Computed values

We ran HSEsol, Reuss's bound, as under hydrostatic pressure on delafossite CrPdO2 and found that its bulk modulus is 194 GPa. When LaIr2Si2 (P4/nmm) is calculated with DFT (r2SCAN), the bulk modulus is 176 GPa. When Pt2In2Sn (P-3m1) is calculated with DFT (PBEsol), the bulk modulus is 123 GPa. We ran DFT (r2SCAN) on trigonal GaMnMoC (No. 164) and found that its bulk modulus is 171 GPa. When hexagonal CuZr5Sb3 (No. 193) is calculated with DFT (r2SCAN), the bulk modulus is 124 GPa. When triclinic C17H16OS (No. 2) is calculated with r²SCAN+rVV10, the bulk modulus is 12 GPa. We ran DFT (r2SCAN) on orthorhombic PtNi (No. 59) and found that its bulk modulus is 231 GPa. When tetragonal TiHf2Li (No. 123) is calculated with DFT (PBEsol), the bulk modulus is 58 GPa. We ran DFT (r2SCAN) on hexagonal Rh6MgSiAs3 (No. 187) and found that its bulk modulus is 199 GPa. We ran DFT (r2SCAN) on orthorhombic SnCuZr (No. 62) and found that its bulk modulus is 122 GPa. When tetragonal Au2MgCaBa (No. 119) is calculated with DFT (r2SCAN), the bulk modulus is 42 GPa. We ran DFT (r2SCAN) on tetragonal Pt6FeCr (No. 123) and found that its bulk modulus is 240 GPa.